Computed values

When the (110) Cu6TaNbS8 surface [P-4m2] is calculated with r2SCAN meta-GGA, the surface energy is 0.5 J/m².

We ran r²SCAN+rVV10 and r²SCAN on LaTeCl [P4/nmm] and found that its electron Frohlich coupling is 1.18, its electron polaron binding is 28 meV, its electron polaron mass is 0.53 m_e, its hole Frohlich coupling is 1.70, its hole polaron binding is 40 meV and its hole polaron mass is 1.2 m_e.

We ran r²SCAN+U on NaMnGeF5 [C2/c] and found that its mean spins with what they induce (Mn) is 5 μB.

We ran HSE06 hybrid DFT on SnGeHfO6 [P312] and found that its calculated smallest direct gap is 3.596 eV.

We ran r2SCAN meta-GGA on CaAg4Al8Si [P4mm] and found that its energy of formation is -0.1 eV per atom.

When manganese gallium oxide [C2/m] is calculated with r²SCAN+U shifted to the HSE06 gap, the refractive index at 589 nm (at 57° from a) is 1.94, the refractive index at 589 nm (at 32° from c) is 1.95 and the refractive index at 589 nm (along b) is 1.97.

When a Mg-on-Zr substitution (6-fold site) in Zr3AlC2 MAX phase (1 out of 24) is calculated with HSE06 hybrid DFT, the density of states within about 0.4 eV of the Fermi level is 0.211 states/eV per atom.

When an O vacancy in m-lanthanum orthoniobate (Wyckoff site 8f, x = 0.15, y = 0.29, z = 0.66) is calculated with HSE06 hybrid DFT (remark: further charges may be stable), the transition level below conduction band (+2/+1) is 1.58 eV, the transition level above valence band (+1/0) is 3.86 eV and the transition level below conduction band (+1/0) is 1.51 eV.

When RuIr3Ga4 [I4/mmm] is calculated with r2SCAN meta-GGA, the quadrupole coupling size (Ga) is 1.13 MHz and the highest NQR line (Ga) is 0.577 MHz.

We ran r2SCAN meta-GGA on Zr2PdCu3In2 [P-4m2] and found that its bulk modulus is 135 GPa.

When BaInAlSi [I4/mmm] is calculated with r2SCAN meta-GGA, the net moment is 0.0 μB per atom.

We ran r²SCAN with spin–orbit coupling on electron carriers in α-gold monoselenide [C2/m] (remark: The undoped crystal's own electrons and holes change the coefficient by 10 μV/K or more up to 10²⁰ per cm³ at 300 K, up to 10²¹ at 600 K and up to 10²¹ at 900 K, and the second set's often at heavier doping and lower temperature too. Those values hang on the overlap, and on giving electrons and holes the same relaxation time. r2SCAN can close a real gap. HSE06 gives these bands no gap) and found that its Seebeck coefficient at 300 K (doping 1e+21 per cm³) is -17 μV/K.

When KSO2Br [Pmmn] is calculated with r²SCAN+rVV10, the energy above hull is 50 meV/atom, the cohesive energy is 3.70 eV/atom and the density is 2.79 g/cm³.

We ran r2SCAN meta-GGA on Sr2In2O5 [C2/m] and found that its electron Frohlich coupling is 1.44, its electron polaron binding is 89 meV, its electron polaron mass is 0.38 m_e and its mean longitudinal polar phonon is 61 meV.

We ran r2SCAN meta-GGA on BaLaZnNbO6 [P1] and found that its energy above hull is 42 meV/atom, its cohesive energy is 6.09 eV/atom and its density is 6.65 g/cm³.

We ran DFT (PBEsol) on Sn2Sb2Te3S2 [Cm] and found that its energy of formation is -0.2 eV per atom.

When Ca4MgZnO6 [C2/m] is calculated with PBEsol+D3, the calculated band gap is 3.8 eV.

When As3Se4 [C2/m] is calculated with r²SCAN+rVV10 (remark: elastically unstable), the elastic constant (C46) is -2.7 GPa.

We ran r2SCAN meta-GGA on CaRh2GeP [I4mm] (remark: metallic, and in good metals electrons carry most of the heat) and found that its electronic thermal conductivity by Wiedemann Franz at 300 K (PBEsol) is 29 W/(m K), its bulk over shear modulus is 1.83, its longitudinal sound speed is 5.54 km/s, its transverse sound speed is 3.11 km/s, its mean sound speed is 3.46 km/s, its Debye temperature is 403 K and its minimum lattice thermal conductivity is 1.0 W/(m K).

We ran r2SCAN meta-GGA on KNaCu2Se2 [P-3m1] ((0001) biaxial strain, ε = -3%) and found that its lowest optical phonon at the zone centre (negative if imaginary) is 51.53 cm⁻¹.

When lanthanum silver oxysulfide [P4/nmm] is calculated with r2SCAN meta-GGA, the net moment is 0.0 μB per atom.

When SrV6O11 [Cmcm] is calculated with r²SCAN+U, the net moment is 0.3 μB per atom.

When Sc2CrPd9 [P4/mmm] is calculated with r2SCAN meta-GGA, the electrons per atom (filled shells, Sc 3d) is 1.7, the band centre from the Fermi level (filled shells, Sc 3d) is -2.71 eV, the electrons per atom (filled shells, Cr 3d) is 4.8, the band centre from the Fermi level (filled shells, Cr 3d) is -1.77 eV, the electrons per atom (filled shells, Pd 4d) is 9.3 and the band centre from the Fermi level (filled shells, Pd 4d) is -2.78 eV.

We ran PET-OMat-S (machine-learned potential) on Ni3Ag [Pm-3m] and found that its lowest optical phonon at the zone centre (negative if imaginary) is 135.2 cm⁻¹.

When Pt4Cu3 [I4/mmm] is calculated with EAM (force field), the lowest optical phonon at the zone centre (negative if imaginary) is 49.47 cm⁻¹.

When Te on Zn's site in ZnBeTe2 [Pmn21] is calculated with HSE06 hybrid DFT, the transition level above valence band (+2/+1) is 0.17 eV, the transition level below conduction band (+2/+1) is 2.45 eV, the transition level above valence band (+1/0) is 0.47 eV, the transition level below conduction band (+1/0) is 2.16 eV, the transition level above valence band (0/-1) is 1.53 eV and the transition level below conduction band (0/-1) is 1.10 eV.

We ran r²SCAN+rVV10 on C26H30Cl2F2N4O2Pd [P-1] and found that its shear modulus is 6.1 GPa, its Young's modulus is 15.9 GPa, its Poisson ratio is 0.30, its density is 1.72 g/cm³, its hydrostatic bulk modulus is 11.8 GPa and its universal anisotropy index is 4.1.

When Ce4Si3S12 [R3c] is calculated with HSE06 hybrid DFT, the calculated band gap is 3.0 eV. In experiments on it, the band gap is 2.38 eV (trigonal).

We ran r²SCAN+rVV10 on the (11-1) C2H4O6P2Sn2 surface [P21/c] (Sn (out of SnC) termination above O, O, a half layer of O, P, HO, Sn, H, H2PO2, C (out of SnC) and C) and found that its surface energy is 0.6 J/m².

When L12 CrPt3 is calculated with WC, the density of states within about 0.4 eV of the Fermi level is 1.086 states/eV per atom, the spin polarisation near the Fermi level is 59.01 % and the largest spin moment on one atom is 2.510 μB. Experimentally, it has an ordered moment of 2.22 μB (for Cr, 300 K, ordered alloy).

When Au3Ti6N4 [P-31m] is calculated with r2SCAN meta-GGA, the net moment is 0.0 μB per atom.

We ran r2SCAN meta-GGA on Ti3Zn2Al2 [Immm] and found that its volume is 16 Å³ per atom.